{"compound": "Sr2YCu2CoO7", "space_group": "Ima2", "method": "r2SCAN+U", "average Bader volume per Sr atom [Å^3]": 16.3, "average Bader volume per Y atom [Å^3]": 11.8, "average Bader volume per Cu atom [Å^3]": 9.6, "average Bader volume per Co atom [Å^3]": 10.7, "average Bader volume per O atom [Å^3]": 13.3}